First-principles data

Formula  Symmetry  System  Theory  Heat of solution of Se on C's site [eV]  Heat of solution of Se on C's site at saturation [eV]  Change of volume by one atom of Se on C's site [Å³]
Ti3NbC2  R-3m  dilute Se solute  r2SCAN  -0.80  2.03  10.4